Computed values

crystal & space group & functional & result \\
\hline
tetragonal Pt$_{2}$Si & - & r2SCAN & unit cell volume 92.58 Å³; number of atoms in the cell 6; volume per atom 15.43 Å³ \\
BaNd$_{2}$FeS$_{5}$ & I4/mcm, no. 140 & PBE & unit cell volume (Z = 4) 838.4 Å³; volume per atom 23.29 Å³ \\
zinc-blende SiGe & F-43m & PBE & unit cell volume 176.8 Å³; number of formula units Z 4; volume per atom 22.10 Å³ \\
Zn$_{2}$TeO$_{5}$ & C2/c, no. 15 & r2SCAN & unit cell volume (32 atoms) 357.4 Å³ \\
RbSrIrH$_{6}$ & F$\bar{4}$3m, no. 216 & LDA & unit cell volume 468.4 Å³; number of atoms in the cell 36; volume per atom 13.01 Å³ \\
CdO & Fm$\bar{3}$m, no. 225 & SevenNet-l3i5 (machine-learned potential) & unit cell volume 109.7 Å³; number of atoms in the cell 8 \\
t-HfO$_{2}$ & - & PET-OMat-S+D3(BJ) (machine-learned potential) & unit cell volume (6 atoms) 66.16 Å³; volume per atom 11.03 Å³ \\
In$_{2}$Al$_{2}$PAs$_{3}$ & R3m, no. 160 & GFN1-xTB (tight binding) & unit cell volume (hexagonal axes) 572.7 Å³; number of formula units Z 3 \\